First-principles data

crystal & space group & method & result \\
\hline
AlBiSr$_{2}$Te$_{5}$ & Cmc2$_{1}$ & r2SCAN+rVV10 & electron effective mass along [100] 0.15 mₑ; m$_{e}$*[001] 0.62 mₑ; electron effective mass m$_{e}$* along the b direction 1.4 mₑ \\
monoclinic Sr$_{2}$SmBiO$_{6}$ & P2$_{1}$/c, No. 14 & r2SCAN & effective mass of electrons at an angle of 11° to the normal of the ab plane 0.53 mₑ; electron effective mass m$_{e}$* along the b direction 0.55 mₑ; electron effective mass m$_{e}$* at 11° from a 0.67 mₑ \\
ordered Cs$_{1.5}$Rb$_{0.5}$ReO$_{4}$ & C2/m & r2SCAN & electron effective mass m$_{e}$* along the b direction 6.1 mₑ; effective mass of electrons at an angle of 2° to the crystallographic c axis 7.5 mₑ; conduction-band effective mass 2° off the bc-plane normal 29 mₑ \\
ordered Ge$_{0.5}$Si$_{0.5}$F$_{3}$ & Fmmm & r2SCAN+rVV10 & electron effective mass along [100] 0.97 mₑ; m$_{e}$*[001] 2.5 mₑ \\
Sr(BH4)2 & Pbcn & r2SCAN & m$_{e}$*[001] 0.99 mₑ; electron effective mass along [100] 1.2 mₑ; electron effective mass m$_{e}$* along the b direction 1.3 mₑ \\
C$_{38}$H$_{38}$O$_{2}$ & P$\bar{1}$ & r2SCAN+rVV10 & electron effective mass m$_{e}$* at 4° from a 1.4 mₑ; electron effective mass at 4° from the normal to the ac plane 13 mₑ \\
InGeO3 & P-31m & r2SCAN & electron mass m* in the basal (ab) plane 0.31 mₑ; m$_{e}$*[001] 0.20 mₑ \\
Bi$_{16}$O$_{25}$ & I$\bar{4}$2m & r2SCAN & electron mass m* in the basal (ab) plane 8.2 mₑ; m$_{e}$*[001] 11 mₑ \\
ZnCdKCl$_{5}$ & C2/c & r2SCAN+rVV10 & effective mass of electrons at an angle of 9° to the crystallographic c axis 0.44 mₑ; electron effective mass m$_{e}$* along the b direction 0.46 mₑ; conduction-band effective mass 9° off the bc-plane normal 0.51 mₑ \\
Ra$_{2}$H$_{3}$Cl & P$\bar{3}$m1 & r2SCAN & electron mass m* in the basal (ab) plane 0.74 mₑ; m$_{e}$*[001] 0.38 mₑ \\
C8H12NNaO10 & P-1 & r2SCAN+rVV10 & electron mass 3° off the [1$\bar{1}$0] direction 3.1 mₑ; electron mass 2° off the [110] direction 8.5 mₑ \\
Ca3Cd4ZnO8 & C2/m & r2SCAN & effective mass of electrons at an angle of 17° to the normal of the ab plane 0.28 mₑ; m$_{e}$* perpendicular to that axis 0.27 mₑ \\